DFT results

At the r²SCAN level, Dy2Pd2In [P4/mbm] shows a rigidity modulus of 36.6 GPa, a Young's modulus of 97.1 GPa, a Poisson ratio of 0.33, a density ρ of 9.99 g/cc, a bulk modulus under hydrostatic loading of 94.5 GPa and an elastic anisotropy index Aᵁ of 0.29.

According to r²SCAN, AgCl6RbSi [P312] has an optical transition energy (median) of 9.936 eV.

At the r²SCAN level, hole self-trapping in Ga5O12Sc3 [Ia-3d] shows a trapping energy of 0.66 eV, a height of the level above the top of the valence band of 2.39 eV and a lattice distortion energy of 1.73 eV.

According to GGA-PBEsol, the (001) facet of C4NbTa4 [I4/m] (8.9 Å thick film) (remark: doubtful) has a DOS near EF (about ±0.2 eV) of 0.418 states/eV per atom.

At the r²SCAN+SOC level, Ba2Bi2Zn [Ibam] (remark: The undoped crystal's own electrons and holes change the coefficient by 10 μV/K or more up to 10²⁰ per cm³ at 300 K, up to 10²⁰ at 600 K and up to 10²⁰ at 900 K, and the second set's often at heavier doping and lower temperature too. Those values hang on the overlap, and on giving electrons and holes the same relaxation time. r2SCAN can close a real gap. HSE06 gives these bands no gap) shows an intrinsic thermopower at room temperature of 12 uV/K, an intrinsic thermopower at 600 K of 20 uV/K and an intrinsic thermopower at 900 K of 18 uV/K.

At the r²SCAN level, Ta2VW [Fm-3m] shows a Ta 5d projected DOS at the Fermi level (states/eV per Ta atom) of 0.55, a V 3d projected DOS at the Fermi level (states/eV per V atom) of 0.83 and a W 5d projected DOS at the Fermi level (states/eV per W atom) of 0.40.

According to r²SCAN+rVV10, C12H38CuO14S8 [P-1] has a 3d orbital population per Cu atom (occupied states) of 9.2, a mean energy of the filled copper 3d states measured from the valence band edge of -2.10 eV, a 1s orbital population per H atom (occupied states) of 0.6, a mean energy of the filled hydrogen 1s states measured from the valence band edge of -6.13 eV, a 2p orbital population per C atom (occupied states) of 3.4 and a mean energy of the filled carbon 2p states measured from the valence band edge of -5.83 eV.

According to r²SCAN, Ir2Mg6Rh [P-3m1] has a worst-axis ρ0λ of 19.1 ×10⁻¹⁶ Ω m².

According to r²SCAN, LaTaB4 [P6/mmm] has a worst-axis ρ0λ of 30.4 ×10⁻¹⁶ Ω m².

At the HSE06+D3(BJ) level, Ga2In2S3Se [Cm] (+1% equibiaxial strain in (100)) shows a wavenumber of the lowest-lying optical phonon at the Brillouin zone centre (negative if imaginary) of 54.45 cm^-1.

At the r²SCAN level, scheelite-type GeHfO4 (evaluated at temperature T = 300 K) shows a size of cubic forces relative to harmonic forces in per cent for classical thermal motion of 12, a four-phonon scattering as a percentage of all scattering of heat-carrying phonons of 2 and a percentage contribution of tunneling to thermal conductivity of 3.

According to r²SCAN+U, the (110) surface of MnSiO3 [C2/c] (ending in O over Mn) has an O surface-atom displacement along the outward normal, referenced to the slab center of 0.01 Å.